formula & space group & system & functional & remark & energy barrier for dissociating gaseous NH3 on the surface (r²SCAN) [eV] \\
\hline
Pb3InZr5(10-10) & P63/mcm & - & DFT-r2SCAN & on (10−10), with the saddle 0.26 eV below the gas & 0.00 \\
Ba8As3Te3(21-31) & R3 & - & DFT-r2SCAN & on the first side of (21−31), with the saddle 0.03 eV below the gas & 0.00 \\
ScZr2N2 & Immm & (103) surface & DFT-r2SCAN & on (103), with the saddle 0.24 eV below the gas & 0.00 \\